Calculated properties

Q: What does MACE-MPA-0 (machine-learned potential) give for BiSbSe3 (Immm)?
A: The volume of the unit cell (20 atoms) is 553.3 Å³.

Task: estimate the GGA-PBE result for ordered Mg0.25Zn0.75O (Cm).
Answer: volume of the unit cell 197.4 Å³ and number of atoms in the cell 16

Q: What does r²SCAN give for EuPtIn4 (Cmcm)?
A: The conventional cell volume (Z = 4) is 574.1 Å³.

Task: estimate the GGA-PBEsol result for Cu3VO3Te (R3m).
Answer: unit-cell volume (hexagonal axes) 390.7 Å³, number of atoms in the cell 24 and volume per atom 16.28 Å³

Q: What does GGA-PBEsol give for Co5Ge3 (Cmmm)?
A: The volume of the conventional unit cell (Z = 2) is 179.0 Å³.

Task: estimate the r²SCAN result for Zn2HgSnS4 (Pmm2).
Answer: unit cell volume 155.4 Å³, number of formula units Z 1 and volume per atom 19.43 Å³

Q: What does DFT-LDA give for CuSbTe2 (P3m1)?
A: The conventional cell volume is 118.9 Å³ and the number of atoms in the cell is 4.

Task: estimate the r²SCAN result for NaBaF3 (Pm-3m).
Answer: conventional cell volume 74.10 Å³ and number of formula units Z 1